- La1 Sb3 Te6 (P2_1/m), native lanthanum interstitial (La_i): r2SCAN+rVV10 with HSE06 band edges (remark: further charges may be stable) PL FWHM (300 K, electron capture, initial charge +2) 0.28 eV
- Cu1 La3 O1 (Pnma): DFT (r2SCAN) nearest-neighbour bond length d(La–O) 2.58 Å, nearest-neighbour bond length d(La–Cu) 2.96 Å
- Br8 Ce1 Cs3 Li2 (P-3m1): r2SCAN+U E(VB) − E(VB−1) in the spin channel of the valence-band maximum 0.22 eV, separation of the valence-band edges of the two spin channels 0.22 eV
- palmierite-type Sr3V2O8(0001) on orthorhombic AlInN2(010) [wurtzite (10-10)]: r2SCAN+rVV10 work of interfacial separation 1.15 J m⁻², minimum interfacial distance 2.21 Å, interface dipole Δ -3.25 eV
- A15 niobium-three-tin (Pm-3n), ε_biax = +3% in the (001) plane: DFT (r2SCAN) density of states within about 0.2 eV of the Fermi energy 1.076 states/eV per atom, average in-plane normal stress (+ tensile, − compressive) 7.531 GPa
- Ge2 Hf3 (P4/mbm), sodium-on-hafnium substitution (Na_Hf) (4-fold site), 1/18 substitution: rMS-RPBEl (remark: doubtful: it includes the strain energy of another functional's geometry) substitution energy E_sub 2.45 eV
- Cu3 S3 Te1 V1 (R3m): DFT (r2SCAN) E_hull 0.0 meV atom⁻¹, E_coh per atom 4.05 eV atom⁻¹, ρ 4.64 g cm⁻³, spin-orbit-corrected formation energy per atom -0.615 eV atom⁻¹
- Ca4 N4 Si1 (P2_1/c), nitrogen vacancy defect (Vac_N), 4e Wyckoff site, (x, y, z) = (0.4, 0.53, 0.6): hybrid DFT (HSE06) (remark: further charges may be stable) transition level ε(+2/+3) measured from the VBM 0.33 eV, transition level ε(+2/+3) measured down from the CBM 2.13 eV, transition level ε(+1/+2) measured from the VBM 1.13 eV, transition level ε(+1/+2) measured down from the CBM 1.33 eV
- Tb3WO6(BO3) (P63): DFT (r2SCAN) (remark: signs depend on the cell's orientation) ionic part of the EO coefficient r33 1.52 pm/V, ionic part of the EO coefficient r13 0.21 pm/V, ionic part of the EO coefficient r41 -0.11 pm/V, ionic part of the EO coefficient r51 -0.04 pm/V
- Fe2 Ni8 Pd1 (C2/m): DFT (r2SCAN) resistivity–mean free path product along the worst axis 12.0 ×10⁻¹⁶ Ω m², spin polarisation of the current 74 %
- Ga2 Ge1 Li2 S6 (Fdd2): DFT (r2SCAN) Fröhlich polaron constant α of conduction electrons 2.46, polaron binding energy E_pol (electron) 97 meV, effective mass of the electron polaron 2.3 mₑ, hole Fröhlich parameter αh 2.23, binding energy of the hole polaron 88 meV, effective mass of the hole polaron 1.8 mₑ
- C7 Si6 Sn1 (R3m): DFT-PBEsol lowest q = 0 optical phonon frequency ν_opt (minus sign if imaginary) 82.28 cm^-1, mean clamped-ion dielectric constant 7.558, average lattice thermal conductivity at room temperature 150.1 W/m·K, lattice thermal conductivity perpendicular to the c axis at room temperature 197.7 W/m·K, κph ∥ c at room temperature 54.78 W/m·K, average lattice thermal conductivity of the isotopically pure crystal at room temperature 185.0 W/m·K